[DFT (r2SCAN)] Al3Au2Ge in No. 160: unit cell volume (hexagonal axes, Z = 3) = 329.8 Å³
[PET-OMat-S (machine-learned potential)] AuCr2Ni in No. 123: cell volume = 51.24 Å³, number of atoms in the cell = 4, volume per atom = 12.81 Å³
[PET-OMat-S (machine-learned potential)] HfO6Ti2 in No. 5: conventional cell volume (Z = 2) = 385.9 Å³
[DFT (r2SCAN)] Co6Fe6Y in No. 71: unit cell volume = 328.9 Å³, number of formula units Z = 2
[r2SCAN+rVV10] LaMnO4Tl in No. 129: volume of the unit cell (14 atoms) = 198.4 Å³
[PBEsol+SOC] AgZn2Zr in No. 216: unit cell volume (16 atoms) = 263.3 Å³
[HSE06+D3(BJ)] ZrPt2S3Se3 in P3m1: volume of the conventional unit cell (9 atoms) = 174.8 Å³, volume per atom = 19.42 Å³
[DFT (r2SCAN)] Hg8Mg7S8Se8Tc in No. 160: unit cell volume (hexagonal axes) = 2506 Å³, number of formula units Z = 3, volume per atom = 26.10 Å³
[HISS] Pt5SnSi in P4/mmm: unit cell volume (7 atoms) = 109.3 Å³
[r2SCAN+rVV10] K4Ti2(O2)2F8·H2O in No. 15: cell volume V (Z = 4) = 1181 Å³
[DFT-PBEsol] AgAl2Pd6 in No. 69: unit cell volume (Z = 4) = 522.4 Å³
[DFT-PBE] Ba3NbO9SnZr in No. 38: unit cell volume (30 atoms) = 436.9 Å³